Computed values

With MACE-MPA-0 (machine-learned potential), we obtain for rhombohedral Pb₄CdSe₂Te₃ in R3m (remark: without LO-TO splitting) a highest optical phonon frequency at Γ of 147 cm⁻¹. Calculations on rhombohedral WSSe in R3m (under 6 GPa) with rev-vdW-DF2 yield an atomic volume of 18 Å^3/atom. With r2SCAN+rVV10, we obtain for a hexagonal Nb₅N₆(101̄2)/orthorhombic Ca₂GeO₄(100) stack a smallest cross-interface atomic separation of 2.23 Å and an interfacial dipole shift of 2.78 eV. With r²SCAN, we obtain for orthorhombic Mg-In compound Mg₅In₃ in Fmmm (remark: metallic, and in good metals electrons carry most of the heat) a K/μ of 2.13, a longitudinal speed of sound of 4.19 km s⁻¹, a transverse wave speed c_T of 2.25 km s⁻¹, a v_m of 2.51 km s⁻¹, a T_D of 265 K and a κ_L,min of 0.61 W/(m K). Calculations on orthorhombic Ti-Cr-Rh compound Ti₃CrRh₂ in Cmmm with r²SCAN yield a stiffness coefficient c44 of 67.5 GPa, a stiffness coefficient c55 of 69.0 GPa and a stiffness coefficient c66 of 128 GPa. Calculations on orthorhombic Pt-Cu-Ag compound PtCu₂Ag in Cmmm with r²SCAN yield an elastic shear modulus of 54.1 GPa, a modulus of elasticity in tension of 147 GPa, a Poisson ratio of 0.36, a volumetric mass density of 12.9 g/cm³, a bulk modulus of 172 GPa and a universal anisotropy factor A_U of 3.0. Calculations on K6Fe3Br14 in P1 with r2SCAN+U+rVV10 yield an electron effective mass along a of 21 m_e. With mBEEF, we obtain for tetragonal GaAl₄As₄Bi in I4̄m2 an electron band mass of 0.11 m_e. Calculations on tetragonal Sc₂Ru₅AlSi₂ (scandium ruthenium aluminum silicide) in P4/mbm with r²SCAN yield a Fermi-level density of states of 0.60 per eV per atom. Calculations on Cu2MgSnSe4 in I-42m with HSE yield a calculated bandgap energy of 1.0 eV. Calculations on hole carriers in tetragonal Na₄OI₂ in I4/mmm with HSE06 + SOC yield a maximum PF/τ at room temperature of 8.4 ×10¹⁰ W/(m K² s), a maximum PF/τ at 600 K of 17 ×10¹⁰ W/(m K² s) and a maximum PF/τ at 900 K of 18 ×10¹⁰ W/(m K² s). With r²SCAN, we obtain for monoclinic Cs₂CaCd₂S₄ (cesium calcium cadmium sulfide) in C2/m an enthalpy of formation of -1.4 eV per atom. Calculations on tetragonal NpCl₄F in I4/m with r2SCAN+rVV10 yield a mean Bader atomic volume of neptunium of 16.8 Å3, a mean Bader atomic volume of chlorine of 32.4 Å3 and a mean Bader atomic volume of fluorine of 16.2 Å3. Calculations on tetragonal Be₂NiO₃ (beryllium nickel oxide) in P4₂/mmc with HSEsol yield a calculated bandgap energy of 3.2 eV. With r2SCAN+rVV10, we obtain for trigonal ordered Hf₀.₂Ti₀.₈Se₂ in P3̄m1 an ε_2^inter(0.5 eV) of 7.7, an ε_2^inter(0.75 eV) of 9.6, an ε_2^inter(1 eV) of 10, an ε_2^inter(1.25 eV) of 12, an ε_2^inter(1.5 eV) of 18 and an ε_2^inter(2 eV) of 14. With r²SCAN, we obtain for tetragonal Sc₂IrSi₂ (scandium iridium silicide) in P4/mbm (remark: metallic, and in good metals electrons carry most of the heat) a K/μ of 2.38, a longitudinal speed of sound of 5.89 km s⁻¹, a transverse wave speed c_T of 3.05 km s⁻¹, a v_m of 3.42 km s⁻¹, a T_D of 400 K and a κ_L,min of 1.0 W/(m K). With r²SCAN, we obtain for monoclinic Y₃RuTe₂ (yttrium ruthenium telluride) in C2/m a volumetric mass density of 6.21 g/cm³, a decomposition energy (negative if stable) of 96 meV atom⁻¹, a crystal binding energy relative to isolated atoms of 4.96 eV per atom and a DOS(E_F) of 0.59 per eV per atom. With HSE, we obtain for an antimony substitutional on magnesium (Sb_Mg) in orthorhombic Mg₂CdS₂Se in Cmc2₁ (site fraction 1/12) a substitutional energy of 4.5 eV. Calculations on hole carriers in monoclinic HfTi₂Pd₄As₄ (hafnium titanium palladium arsenide) in Pm with HSE06 + SOC yield a maximum PF/τ at room temperature of 2.7 ×10¹⁰ W/(m K² s), a maximum PF/τ at 600 K of 5.8 ×10¹⁰ W/(m K² s) and a maximum PF/τ at 900 K of 8.3 ×10¹⁰ W/(m K² s). With OFR2, we obtain for the neutral indium self-interstitial (Inᵢ) in monoclinic Sr-Pt-In compound SrPtIn₄ in P2₁/m (supercell size: 24 atoms) a DOS within ~0.4 eV of E_F of 0.311 states/eV per atom. With r2SCAN+U, we obtain for hexagonal strontium manganese trioxide in P6₃mc an electric field gradient (EFG) V_zz at strontium nuclei of 3.86 ×10²¹ V/m², a quadrupole asymmetry parameter for strontium of 0.00, an absolute value of the nuclear quadrupole coupling constant of strontium of 28.5 MHz, a highest zero-field quadrupole resonance frequency of the Sr nuclei of 4.74 MHz, an electric field gradient (EFG) V_zz at manganese nuclei of -2.12 ×10²¹ V/m² and a quadrupole asymmetry parameter for manganese of 0.00. With DD-RSH-CAM with spin-orbit coupling, we obtain for AgBiO2 in P21/m a calculated DD-RSH-CAM E_g(min. direct) − E_g(fundamental) of 0.49 eV. Calculations on monoclinic Tl₃TbBi₂Se₆ (thallium terbium bismuth selenide) in C2/m with r2SCAN+rVV10 shifted to the HSE06 gap yield a RI (long-wavelength limit) of 3.47, an electronic dielectric constant of 12.0, a refractive index at 589 nm of 4.56, a Δn(λ → ∞) of 0.070, a birefringence at a wavelength of 589 nm of 0.218 and a threshold energy for direct absorption of 1 per micrometer of 1.87 eV. Calculations on La3RhNTe in P21/m with r2SCAN+rVV10 yield a plasma frequency of 2.15 eV, a Fermi velocity v_F (rms) of 3.24 ×10⁵ m/s, a ρ·λ of 37.5 ×10⁻¹⁶ Ω m², a smallest intraband plasma frequency of 1.32 eV, a max. plasma freq. of 2.66 eV and a ρλ product along the best axis of 26.1 ×10⁻¹⁶ Ω m².